Calculated properties

Formula & Symmetry & Theory & Result \\
\hline
Sr$_{2}$CeThP$_{4}$ & P2/m & r2SCAN+rVV10 & formation energy -1.56 eV per atom \\
Mn2FePd5 & I4/mmm & r²SCAN & Im ε$_{inter}$ at ħω = 0.5 eV 91; Im ε$_{inter}$ at ħω = 0.75 eV 52; Im ε$_{inter}$ at ħω = 1 eV 38; Im ε$_{inter}$ at ħω = 1.25 eV 29; Im ε$_{inter}$ at ħω = 1.5 eV 29; Im ε$_{inter}$ at ħω = 2 eV 30 \\